With r²SCAN, we obtain for orthorhombic PdSn a unit cell volume (8 atoms) of 155.8 Å³.